DFT results

crystal & space group & method & remark & result \\
\hline
Ti$_3$Si & I$\bar{4}$, No. 82 & r2SCAN & - & largest atomic moment 0.40 μB; magnetisation 0.00 T; size of the spin polarisation at Fermi level 0.00 %; lead of parallel spins over the best other order -5.5 meV per magnetic atom \\
NiNbF$_8$ & P1, No. 1 & r2SCAN+U+rVV10 & the magnetic order is undecided & largest atomic moment 1.68 μB; magnetisation 0.09 T; lead of parallel spins over the best other order 0.0 meV per magnetic atom \\
CaCdVO$_3$Te & P4/nmm, No. 129 & r2SCAN & the magnetic order is undecided & largest atomic moment 1.66 μB; magnetisation 0.00 T; size of the spin polarisation at Fermi level 0.00 % \\
Li4Mn3O8 & R-3m & r2SCAN+U & the magnetic order is undecided & largest atomic moment 2.63 μB; magnetisation 0.76 T; lead of parallel spins over the best other order 0.0 meV per magnetic atom \\
FeAlRh$_2$O$_6$ & R3, No. 146 & r2SCAN+U & - & largest atomic moment 3.90 μB; magnetisation 0.00 T; lead of parallel spins over the best other order -2 meV per magnetic atom \\
Sr$_2$Gd$_2$O$_5$ & Pbam, No. 55 & r2SCAN & the magnetic order is undecided & largest atomic moment 6.87 μB \\
BaMnSc2S5 & Pbam & r2SCAN & - & largest atomic moment 4.22 μB; magnetisation 0.00 T; lead of parallel spins over the best other order -52.9 meV per magnetic atom \\
CaCu4O3 & Pmmm & r2SCAN & - & largest atomic moment 0.46 μB; magnetisation 0.00 T; size of the spin polarisation at Fermi level 0.00 %; lead of parallel spins over the best other order -44 meV per magnetic atom \\
In$_2$Tc$_2$O$_7$ & Fd$\bar{3}$m, No. 227 & r2SCAN & - & largest atomic moment 1.67 μB; magnetisation 0.00 T; lead of parallel spins over the best other order -17 meV per magnetic atom \\
La$_2$Ni$_4$ZnSi$_3$ & P4mm, No. 99 & r2SCAN & the magnetic order is undecided & largest atomic moment 0.37 μB; magnetisation 0.06 T; size of the spin polarisation at Fermi level 14 %; lead of parallel spins over the best other order 0.0 meV per magnetic atom \\
Ba$_3$LaMo$_3$O$_{12}$ & P$\bar{1}$, No. 2 & r2SCAN+U & - & largest atomic moment 1.57 μB; magnetisation 0.00 T; lead of parallel spins over the best other order -35 meV per magnetic atom \\
Sc$_2$V$_2$O$_7$ & C2/m, No. 12 & r2SCAN+U & - & largest atomic moment 0.83 μB; magnetisation 0.17 T; lead of parallel spins over the best other order 1 meV per magnetic atom \\
GeV$_2$Se$_5$ & P$\bar{1}$, No. 2 & r2SCAN+rVV10 & the magnetic order is undecided & largest atomic moment 1.93 μB; magnetisation 0.11 T; size of the spin polarisation at Fermi level 71 %; lead of parallel spins over the best other order -12 meV per magnetic atom \\
Y$_3$Sc$_2$Sb$_3$ & P6$_3$/mcm, No. 193 & r2SCAN & - & largest atomic moment 0.43 μB; magnetisation 0.09 T; size of the spin polarisation at Fermi level 0.00 %; lead of parallel spins over the best other order 4 meV per magnetic atom \\
Mn2RuAg & I4/mmm & r2SCAN & - & largest atomic moment 3.95 μB; magnetisation 0.00 T; size of the spin polarisation at Fermi level 0.00 %; lead of parallel spins over the best other order -91 meV per magnetic atom \\
Gd$_2$AgO$_4$ & Cmce, No. 64 & r2SCAN & - & largest atomic moment 6.85 μB; magnetisation 0.00 T; lead of parallel spins over the best other order -5 meV per magnetic atom \\
NiIrCl$_5$ & P$\bar{3}$, No. 147 & r2SCAN+U+rVV10 & - & largest atomic moment 1.67 μB; magnetisation 0.00 T; lead of parallel spins over the best other order -1 meV per magnetic atom \\
NiAs-type FeSb & P63/mmc & r2SCAN & - & largest atomic moment 2.51 μB; magnetisation 0.00 T; size of the spin polarisation at Fermi level 0.00 %; lead of parallel spins over the best other order -65.4 meV per magnetic atom \\
orthorhombic SmFe2SiC & Cmcm & r2SCAN & 4f moments left out & largest atomic moment 1.94 μB; magnetisation 0.00 T; size of the spin polarisation at Fermi level 0.00 %; lead of parallel spins over the best other order -135 meV per magnetic atom \\
Cu8FeAl15O32 & C2/m & r2SCAN+U & - & largest atomic moment 3.97 μB; magnetisation 0.00 T; lead of parallel spins over the best other order -10 meV per magnetic atom \\
Mn2V3O8 & Pca21 & r2SCAN+U+rVV10 & - & largest atomic moment 4.07 μB; magnetisation 1.06 T; lead of parallel spins over the best other order 2 meV per magnetic atom \\
Nb3Co4B7 & Cmcm & r2SCAN+rVV10 & the magnetic order is undecided & largest atomic moment 0.45 μB; magnetisation 0.12 T; size of the spin polarisation at Fermi level 5 %; lead of parallel spins over the best other order 0.0 meV per magnetic atom \\
FeNi2Te & Amm2 & r2SCAN & the magnetic order is undecided & largest atomic moment 3.12 μB; magnetisation 0.70 T; size of the spin polarisation at Fermi level 21 %; lead of parallel spins over the best other order 0.0 meV per magnetic atom \\
MgScVS$_4$ & P4$_1$22, No. 91 & r2SCAN+rVV10 & the magnetic order is undecided & largest atomic moment 1.72 μB; magnetisation 0.16 T; lead of parallel spins over the best other order 0.6 meV per magnetic atom \\